vdW-DF3-opt2 gives lithium bismuth sulfide (LiBiS) [No. 11] a cell volume V (Z = 2) of 145.9 Å³.
HSE06 predicts that the Mg-Sc-Ir-Rh compound MgScIrRh [No. 216] has a conventional cell volume (Z = 4) of 249.3 Å³ and a volume per atom of 15.58 Å³.
PBEsol gives cadmium sulphide [No. 156] a volume of the conventional unit cell (Z = 20) of 992.4 Å³ and a volume per atom of 24.81 Å³.
LDA gives tin tungsten rhenium sulfide (Sn₂WReS₈) [No. 25] (remark: doubtful: the cells may differ in a second way, such as a distortion that only some of them made, so their differences needn't come from the stated change) a conventional cell volume of 232.8 Å³ and a number of formula units Z of 1.
r²SCAN+rVV10 gives ordered Ga₂Se₂Te₀.₅S₀.₅ [No. 12] a cell volume V (20 atoms) of 447.9 Å³ and a volume per atom of 22.40 Å³.
r²SCAN+rVV10 gives copper aluminum telluride [No. 29] a conventional cell volume of 446.6 Å³, a number of atoms in the cell of 16 and a volume per atom of 27.91 Å³.
r²SCAN predicts that europium uranium oxide (Eu₃U₂O₁₀) [No. 12] has a conventional cell volume of 393.6 Å³ and a number of atoms in the cell of 30.
optB86b-vdW gives silver bismuth oxide (AgBiO₂) [No. 11] a cell volume of 142.8 Å³ and a number of atoms in the cell of 8.
PBE predicts that the Sc-Ti-Nb-Zn compound ScTi₂NbZn₂ [No. 123] has a cell volume V (6 atoms) of 104.6 Å³.
MACE-MPA-0 (machine-learned potential) gives the Re-Zn compound ReZn [No. 221] a volume of the conventional unit cell (2 atoms) of 28.25 Å³.
r²SCAN predicts that PdIn3Bi3 [I4mm] has a unit-cell volume (Z = 2) of 371.3 Å³.
PBE gives Li8SnAs [R-3m] a unit cell volume (hexagonal axes) of 498.0 Å³ and a number of atoms in the cell of 30.
r²SCAN predicts that the V-W-Zn compound V₂WZn [No. 123] has a conventional cell volume (4 atoms) of 56.92 Å³.
LDA gives lanthanum ruthenium germanide (LaRu₂Ge₂) [No. 139] a conventional cell volume of 180.7 Å³, a number of formula units Z of 2 and a volume per atom of 18.07 Å³.
PET-MAD-S 1.6 (machine-learned potential) predicts that the Au-Cu-Al compound AuCu₂Al [No. 47] has a volume of the unit cell of 54.90 Å³ and a number of formula units Z of 1.
r²SCAN gives the Lu-Sc-Nb-Sn compound Lu₅Sc₂NbSn₁₆ [No. 2] a cell volume V of 1158 Å³ and a number of formula units Z of 2.
r²SCAN predicts that lanthanum niobium rhodium arsenide (La₂NbRh₄As₃) [No. 115] has a unit cell volume (Z = 1) of 187.9 Å³.
PET-OMat-S (machine-learned potential) gives Ag2CdSiS3Te [Cm] a cell volume of 396.9 Å³ and a number of formula units Z of 2.
r²SCAN gives Sm4Re3Al5 [P21] a volume of the unit cell of 478.3 Å³ and a number of atoms in the cell of 24.
PET-MAD-S 1.6 (machine-learned potential) predicts that lead(II) fluoride [No. 92] has a unit cell volume of 215.6 Å³ and a number of formula units Z of 4.
r²SCAN predicts that zirconium titanium carbide (ZrTiC₂) [No. 227] has a volume of the unit cell of 743.7 Å³, a number of formula units Z of 16 and a volume per atom of 11.62 Å³.
r²SCAN gives HfTaSi₃C₅ [No. 8] a volume of the conventional unit cell of 242.0 Å³ and a number of formula units Z of 2.
PET-OMAD-S (machine-learned potential) gives In [Im-3m] a volume of the unit cell of 51.67 Å³ and a number of atoms in the cell of 2.
HSE06+D3 gives CB₄Cl₆O [No. 160] a unit-cell volume (hexagonal axes) of 829.6 Å³ and a number of atoms in the cell of 36.
MACE-MPA-0 (machine-learned potential) gives InSe [I4/mcm] a volume of the conventional unit cell of 468.7 Å³, a number of formula units Z of 8 and a volume per atom of 29.30 Å³.
PET-OMat-S (machine-learned potential) predicts that SrMg2V2O8 [R3m] has a volume of the unit cell (hexagonal axes, 39 atoms) of 507.2 Å³ and a volume per atom of 13.00 Å³.
r²SCAN gives rubidium chromium oxide (Rb₄Cr₃O₁₁) [No. 8] a unit cell volume (36 atoms) of 633.6 Å³.
r²SCAN+U predicts that barium manganese oxide (Ba₄Mn₃O₁₀) [No. 64] has a unit-cell volume (68 atoms) of 955.4 Å³ and a volume per atom of 14.05 Å³.
PBE gives ordered Sn₀.₂₅Si₀.₇₅O₂ [No. 12] a volume of the unit cell (24 atoms) of 217.6 Å³.
HSE06+D3 predicts that La₄H₈BrCl₃ [No. 6] has a cell volume (Z = 1) of 284.1 Å³.
CHGNet 0.3.0 (machine-learned potential) gives Cs₂Ag₄Cl₄IBr [No. 6] a cell volume V of 404.6 Å³ and a number of formula units Z of 1.
r²SCAN gives barium calcium tungstate [No. 12] a conventional cell volume (Z = 2) of 296.6 Å³.